Simulation summary

Q: What does r²SCAN+rVV10 give for AgAu2F12 (P-1, No. 2)?
A: The single-crystal elastic constant C11 is 31.1 GPa, the single-crystal elastic constant C12 is 15.6 GPa, the single-crystal elastic constant C13 is 17.9 GPa, the single-crystal elastic constant C22 is 46.8 GPa, the single-crystal elastic constant C23 is 19.9 GPa and the single-crystal elastic constant C33 is 42.7 GPa.

Task: estimate the r²SCAN result for BiTeO4 (C2, No. 5).
Answer: single-crystal elastic constant C44 46.1 GPa, single-crystal elastic constant C55 49.0 GPa, single-crystal elastic constant C66 34.9 GPa, single-crystal elastic constant C15 -4.8 GPa, single-crystal elastic constant C25 -6.2 GPa and single-crystal elastic constant C35 8.0 GPa

Task: estimate the r²SCAN+rVV10 result for C10H7N3O5Zn (Cc, No. 9).
Answer: single-crystal elastic constant C44 11.8 GPa, single-crystal elastic constant C55 22.7 GPa, single-crystal elastic constant C66 11.1 GPa, single-crystal elastic constant C15 7.4 GPa, single-crystal elastic constant C25 -3.7 GPa and single-crystal elastic constant C35 5.6 GPa

Task: estimate the r²SCAN+U result for TiNbO4 (C2/m, No. 12).
Answer: single-crystal elastic constant C11 238 GPa, single-crystal elastic constant C12 132 GPa, single-crystal elastic constant C13 101 GPa, single-crystal elastic constant C22 326 GPa, single-crystal elastic constant C23 89.4 GPa and single-crystal elastic constant C33 293 GPa

Task: estimate the r²SCAN result for SrMgAgGa2 (Imm2, No. 44).
Answer: single-crystal elastic constant C11 98.5 GPa, single-crystal elastic constant C12 22.4 GPa, single-crystal elastic constant C13 35.9 GPa, single-crystal elastic constant C22 93.1 GPa, single-crystal elastic constant C23 44.7 GPa and single-crystal elastic constant C33 83.6 GPa

Q: What does r²SCAN+rVV10 give for MgIn3Bi2 (I41/amd, No. 141)?
A: The single-crystal elastic constant C11 is 41.3 GPa, the single-crystal elastic constant C12 is 41.0 GPa, the single-crystal elastic constant C13 is 28.2 GPa, the single-crystal elastic constant C33 is 32.5 GPa, the single-crystal elastic constant C44 is 3.8 GPa and the single-crystal elastic constant C66 is 15.4 GPa.

Q: What does r²SCAN+U give for Fe7(PO4)6 (P-1, No. 2)?
A: The single-crystal elastic constant C11 is 262 GPa, the single-crystal elastic constant C12 is 83.9 GPa, the single-crystal elastic constant C13 is 68.6 GPa, the single-crystal elastic constant C22 is 202 GPa, the single-crystal elastic constant C23 is 81.9 GPa and the single-crystal elastic constant C33 is 164 GPa.

Q: What does r²SCAN give for HfAg5 (C2/m, No. 12)?
A: The single-crystal elastic constant C44 is 60.2 GPa, the single-crystal elastic constant C55 is 30.1 GPa, the single-crystal elastic constant C66 is 68.1 GPa, the single-crystal elastic constant C15 is 0.5 GPa, the single-crystal elastic constant C25 is -6.5 GPa and the single-crystal elastic constant C35 is 7.4 GPa.

Task: estimate the r²SCAN result for ordered Ta0.75Nb0.25Fe2 (R3m, No. 160).
Answer: single-crystal elastic constant C11 336 GPa, single-crystal elastic constant C12 126 GPa, single-crystal elastic constant C13 119 GPa, single-crystal elastic constant C33 347 GPa, single-crystal elastic constant C44 91.1 GPa and single-crystal elastic constant C14 -16.0 GPa

Task: estimate the r²SCAN+rVV10 result for K2TlGdI6 (C2, No. 5).
Answer: single-crystal elastic constant C44 2.7 GPa, single-crystal elastic constant C55 6.0 GPa, single-crystal elastic constant C66 2.3 GPa, single-crystal elastic constant C15 -3.7 GPa, single-crystal elastic constant C25 3.2 GPa and single-crystal elastic constant C35 -0.4 GPa

Task: estimate the r²SCAN+rVV10 result for (C4H6O2N2)(C2H2O4)·2H2O (P-1, No. 2).
Answer: single-crystal elastic constant C44 11.1 GPa, single-crystal elastic constant C55 9.8 GPa, single-crystal elastic constant C66 5.6 GPa, single-crystal elastic constant C14 -7.0 GPa, single-crystal elastic constant C15 -2.3 GPa and single-crystal elastic constant C16 5.5 GPa

Task: estimate the r²SCAN result for BaSc2O4 (C2/c, No. 15).
Answer: single-crystal elastic constant C11 268 GPa, single-crystal elastic constant C12 91.5 GPa, single-crystal elastic constant C13 73.5 GPa, single-crystal elastic constant C22 207 GPa, single-crystal elastic constant C23 61.3 GPa and single-crystal elastic constant C33 244 GPa

Q: What does r²SCAN+U give for ZnTi2(PO4)3 (R-3c)?
A: The single-crystal elastic constant C11 is 253 GPa, the single-crystal elastic constant C12 is 118 GPa, the single-crystal elastic constant C13 is 94.3 GPa, the single-crystal elastic constant C33 is 199 GPa, the single-crystal elastic constant C44 is 47.3 GPa and the single-crystal elastic constant C14 is -4.8 GPa.

Q: What does r²SCAN give for La8Ir4In (C2/m, No. 12)?
A: The single-crystal elastic constant C46 is 1.0 GPa.

Q: What does r²SCAN give for PtCuAl2 (Fm-3m)?
A: The single-crystal elastic constant C11 is 188 GPa, the single-crystal elastic constant C12 is 166 GPa and the single-crystal elastic constant C44 is 103 GPa.

Task: estimate the r²SCAN+rVV10 result for GaPTeS3 (P1).
Answer: single-crystal elastic constant C24 -7.6 GPa, single-crystal elastic constant C25 3.9 GPa, single-crystal elastic constant C26 -3.6 GPa, single-crystal elastic constant C34 -3.6 GPa, single-crystal elastic constant C35 4.1 GPa and single-crystal elastic constant C36 2.2 GPa

Q: What does r²SCAN+rVV10 and r²SCAN give for CdBeTe2 (Pmn21, No. 31)?
A: The single-crystal elastic constant C11 is 78.3 GPa, the single-crystal elastic constant C12 is 22.7 GPa, the single-crystal elastic constant C13 is 35.4 GPa, the single-crystal elastic constant C22 is 95.4 GPa, the single-crystal elastic constant C23 is 42.5 GPa and the single-crystal elastic constant C33 is 72.0 GPa.

Q: What does r²SCAN+rVV10 give for Al2S3 (Cmc21, No. 36)?
A: The single-crystal elastic constant C44 is 8.4 GPa, the single-crystal elastic constant C55 is 42.5 GPa and the single-crystal elastic constant C66 is 14.3 GPa.

Q: What does r²SCAN+rVV10 give for SrAg2SiTe4 (I222, No. 23)?
A: The single-crystal elastic constant C44 is 13.9 GPa, the single-crystal elastic constant C55 is 15.7 GPa and the single-crystal elastic constant C66 is 16.4 GPa.

Q: What does r²SCAN+rVV10 give for MnW2Se2S4 (Pc)?
A: The single-crystal elastic constant C46 is -4.9 GPa.

Task: estimate the r²SCAN result for Zn2HfO4 (C2/m).
Answer: single-crystal elastic constant C46 9.6 GPa

Task: estimate the r²SCAN+U result for SrCa7Mn6Ti2O23 (P1, No. 1).
Answer: single-crystal elastic constant C24 -0.6 GPa, single-crystal elastic constant C25 1.5 GPa, single-crystal elastic constant C26 0.4 GPa, single-crystal elastic constant C34 -2.3 GPa, single-crystal elastic constant C35 -1.8 GPa and single-crystal elastic constant C36 -8.8 GPa

Q: What does r²SCAN+rVV10 give for ReTe2Cl12 (P-1, No. 2)?
A: The single-crystal elastic constant C44 is 9.4 GPa, the single-crystal elastic constant C55 is 6.7 GPa, the single-crystal elastic constant C66 is 4.7 GPa, the single-crystal elastic constant C14 is -3.3 GPa, the single-crystal elastic constant C15 is -0.7 GPa and the single-crystal elastic constant C16 is -0.6 GPa.

Task: estimate the r²SCAN result for Ba3Ru4Ga4 (I-43m, No. 217).
Answer: single-crystal elastic constant C11 93.0 GPa, single-crystal elastic constant C12 59.6 GPa and single-crystal elastic constant C44 35.3 GPa

Task: estimate the r²SCAN+U result for BaZnCrF7 (P21/c, No. 14).
Answer: single-crystal elastic constant C44 32.3 GPa, single-crystal elastic constant C55 33.0 GPa, single-crystal elastic constant C66 36.1 GPa, single-crystal elastic constant C15 7.6 GPa, single-crystal elastic constant C25 -5.4 GPa and single-crystal elastic constant C35 5.8 GPa

Task: estimate the r²SCAN+U result for Ca2CrZrO6 (P21/c, No. 14).
Answer: single-crystal elastic constant C46 4.7 GPa

Q: What does r²SCAN+U give for U2O2Cl5 (Cmmm, No. 65)?
A: The single-crystal elastic constant C44 is 2.1 GPa, the single-crystal elastic constant C55 is 9.6 GPa and the single-crystal elastic constant C66 is 18.2 GPa.

Q: What does r²SCAN+rVV10 give for C12H24Cl2CuN4O18Sr2 (P-1)?
A: The single-crystal elastic constant C11 is 41.1 GPa, the single-crystal elastic constant C12 is 17.3 GPa, the single-crystal elastic constant C13 is 24.6 GPa, the single-crystal elastic constant C22 is 24.9 GPa, the single-crystal elastic constant C23 is 12.7 GPa and the single-crystal elastic constant C33 is 42.6 GPa.

Task: estimate the r²SCAN+U result for BaMnSnF6 (P3, No. 143).
Answer: single-crystal elastic constant C15 4.1 GPa

Q: What does r²SCAN+rVV10 give for Ba4NiRhZn2 (P-6m2, No. 187)?
A: The single-crystal elastic constant C11 is 44.4 GPa, the single-crystal elastic constant C12 is 26.9 GPa, the single-crystal elastic constant C13 is 8.3 GPa, the single-crystal elastic constant C33 is 26.6 GPa and the single-crystal elastic constant C44 is 1.9 GPa.

Q: What does r²SCAN give for MnPd3Au2 (Cmmm, No. 65)?
A: The single-crystal elastic constant C44 is 76.5 GPa, the single-crystal elastic constant C55 is 81.7 GPa and the single-crystal elastic constant C66 is 49.2 GPa.

Task: estimate the r²SCAN+rVV10 result for C12H14I6N2 (P-1, No. 2).
Answer: single-crystal elastic constant C44 11.1 GPa, single-crystal elastic constant C55 3.4 GPa, single-crystal elastic constant C66 4.9 GPa, single-crystal elastic constant C14 4.5 GPa, single-crystal elastic constant C15 2.6 GPa and single-crystal elastic constant C16 2.9 GPa